We ran r²SCAN on RaCaGe in P4/nmm and found that its ΔE(VB1–VB2) is 0.00 eV.
When Y2VO4(AsO4) in I-4m2 is calculated with r²SCAN, the atomic volume is 13 Å³ per atom.
We ran OFR2 on VPt3Zn2 in P4/mmm (+1.6% biaxial strain in the (001) plane) and found that its electronic DOS in a window of about ±0.2 eV centered on the Fermi energy is 0.552 states/eV per atom.
When ZnAlNO in Pca21 is calculated with mBJ, the lowest photon energy hν with α ≥ 10 μm⁻¹ is 5.138 eV, the reflectance at 589 nm is 9.274 %, the refractive index at 589 nm is 1.876, the absorption index k at 589 nm is 0.000, the refractive index at 193 nm is 2.119 and the absorption index k at 193 nm is 0.287.
We ran r2SCAN with HSE06 band edges on Mg replacing Sc (MgSc) in ZnSc2O4 spinel (remark: further charges may be stable) and found that its PL FWHM (300 K, electron capture, initial charge 0) is 0.67 eV.
When ZnIn3Ga3Ge2 in P-62m is calculated with r²SCAN, the mean Zn Bader volume is 17.0 Å³, the mean In Bader volume is 22.6 Å³, the mean Ga Bader volume is 18.9 Å³ and the mean Ge Bader volume is 22.6 Å³.
When PuSn3 in Pm-3m is calculated with r²SCAN, the σ_abs/V for a small spherical nanoparticle in water at λ = 400–700 nm is 12 μm²/μm³ and the σ_abs/V for a small spherical nanoparticle in water at λ = 700–1350 nm is 2.6 μm²/μm³.
When Ti2Rh4Zn3 in P-3m1 is calculated with r²SCAN, the σ_abs/V for a small spherical nanoparticle in water at λ = 400–700 nm is 10 μm²/μm³ and the σ_abs/V for a small spherical nanoparticle in water at λ = 700–1350 nm is 4.3 μm²/μm³.
When the N interstitial (N_i) in MnFe4Si3 in Amm2 is calculated with r²SCAN, the interstitial nitrogen binding energy is -0.21 eV, the change in cell volume induced by one extra nitrogen atom is -5.5 Å³ and the difference in total cell magnetic moment (with minus without one interstitial N atom) is -5.81 μ_B.
We ran r2SCAN+U on Ba2CaCu3O6 in P4/mmm and found that its EFG Vzz (Ba) is 5.74 ×10²¹ V/m², its ηQ(Ba) is 0.00, its absolute value of eQV_zz/h at the barium nucleus is 32.7 MHz, its Ba NQR frequency ν_NQR (highest line) is 16.4 MHz, its EFG Vzz (Ca) is -1.50 ×10²¹ V/m² and its ηQ(Ca) is 0.00.
We ran r2SCAN+U on NiIn2SnO6 in R3 (at 300 K) and found that its single-grain lattice thermal conductivity κl (a axis, 100 nm grain) is 5.9 W m⁻¹ K⁻¹, its grain-interior phonon thermal conductivity parallel to b at 100 nm grain size is 5.9 W m⁻¹ K⁻¹ and its phonon thermal conductivity in the c direction inside one 100 nm grain is 5.5 W m⁻¹ K⁻¹.
When ScTiN in P3m1 (keeping the ScZrN lattice) is calculated with PBEsol, the ⟨dNN⟩ is 2.167 Å and the mean Ti-site bond distance (CN = 3) is 2.129 Å.
We ran HSE06+D3(BJ) on ordered Ga0.625Al0.375Te0.125Se0.875 in P3m1 (-2.25% isotropic strain within the (0001) plane) (remark: without LO-TO splitting) and found that its highest optical phonon frequency at Γ is 483 1/cm.
When Fr2HgF4 in I4/mmm is calculated with r²SCAN, the calculated smallest direct band-gap energy Eg,dir is 3.88 eV, the bandgap calculated with spin–orbit coupling (SOC) is 2.41 eV and the calculated smallest same-k valence-to-conduction gap with SOC is 3.74 eV.
When the (100) surface of Ba2MgBi2 in Cmc21 (ending in Ba2MgBi2 over Ba2MgBi2, from the bulk band edges) is calculated with r2SCAN+rVV10, the surface ionisation energy is 3.7 eV.
When MnN2F2 in C2/m is calculated with r2SCAN+rVV10, the EFG Vzz (Mn) is 5.39 ×10²¹ V/m², the ηQ(Mn) is 0.01, the absolute value of eQV_zz/h at the manganese nucleus is 43.0 MHz, the Mn NQR frequency ν_NQR (highest line) is 12.9 MHz, the EFG Vzz (N) is -11.4 ×10²¹ V/m² and the ηQ(N) is 0.01.